First-principles data

Compound	Space group	System	Theory	Remark	Result
anti-bixbyite Mg3N2	-	-	r2SCAN meta-GGA	-	average linear TEC at T = 1000 K 11.6 ppm/K; average linear TEC at T = 1300 K 11.7 ppm/K
As2BaHfO8	C2/m, No. 12	-	r2SCAN meta-GGA	-	ratio of bulk to shear moduli (K/G) 1.56; speed of longitudinal sound waves 4.37 km s⁻¹; S-wave velocity VS 2.57 km s⁻¹; Debye-averaged speed of sound 2.85 km s⁻¹; ΘD 337 K; minimum lattice thermal conductivity 0.84 W m⁻¹ K⁻¹
HfPtS8Sn2	C2/m, No. 12	-	mBEEF	-	theoretical lowest direct bandgap 1.251 eV
Ca3H5Br	Cmcm	-	r2SCAN shifted to the HSE06 gap	-	a-axis refractive index at 589 nm 2.06; n (E ∥ b, λ = 589 nm) 2.06; refractive index along the c axis at 589 nm 2.08
AlCa2GaO10Ta2	C2, No. 5	-	HSE06+BSE	-	binding energy of the first direct exciton 0.809 eV; lowest optically allowed excitonic transition energy 4.761 eV; index of refraction n at a wavelength of 589 nm accounting for electron-hole attraction 2.052
MoTe6V2	C2/m, No. 12	-	vdW-DF-C09	-	density of states within about 0.4 eV of the Fermi energy 0.522 states/eV per atom
AlHf2	I4/mcm, No. 140	-	PBEsol with spin–orbit coupling	-	Eliashberg coupling constant λ 0.55; Σλ_ν/λ for the three lowest phonon branches (ν = 1–3) 41 %; superconducting transition temperature 1.3 K; anisotropic Tc 1.4 K; McMillan superconducting critical temperature 1.4 K; superconducting transition temperature from the Allen–Dynes formula 1.5 K
AlInSe2Te2Zn	P1, No. 1	-	r2SCAN+rVV10	-	convex hull distance ΔE_hull 53 meV/atom; cohesive energy per atom 3.31 eV per atom; density 5.17 g/cm³; formation energy with SOC -0.667 eV per atom
ZnO (10-10) contacted by Hf	-	-	r2SCAN with HSE06 band edges	this method failed its lab check	electron barrier height -0.11 eV; hole barrier height 2.61 eV
BrFOPb2	Cmme, No. 67	-	r2SCAN meta-GGA	-	theoretical band gap Eg 2.72 eV
AuIrO8S2	C2/m, No. 12	-	r2SCAN with spin–orbit coupling	-	spin splitting of the valence band 0.00 meV; linear spin-splitting coefficient for holes 0.00 eV Å; spin-orbit-induced spin splitting in the conduction band 0.00 meV; coefficient α of the linear-in-k spin splitting in the conduction band 0.00 eV Å
Au4HfTi	P4/mmm, No. 123	-	r2SCAN meta-GGA	-	interband contribution to ε2 at 3 eV 13; interband contribution to ε2 at 5 eV 16
Ag2CaS2	P-3m1, No. 164	-	HSE06 hybrid DFT	-	theoretical direct band gap 1.86 eV
Pt3Ni2Au	P4/mmm	-	SevenNet-0 (machine-learned potential)	-	polycrystalline shear modulus in the Voigt-Reuss-Hill approximation 47.68 GPa; Young's modulus (Voigt–Reuss–Hill average) 132.4 GPa; single-crystal elastic constant C11 352.4 GPa; single-crystal elastic constant C12 101.2 GPa; single-crystal elastic constant C13 169.9 GPa; single-crystal elastic constant C33 220.4 GPa
Ba3Mg	P4/mmm	-	r2SCAN meta-GGA	-	magnetic moment on the magnesium atom 0.13 μ_B
Ba2YInO5	Cmc21	at 600 K	r2SCAN meta-GGA	-	ω at 50% κph accumulation (100 nm grains) 70 1/cm; ω at 90% κph accumulation (100 nm grains) 221 1/cm